Computed values

r²SCAN gives Ba3 O6 W1 (R-3) an ε_s of 34.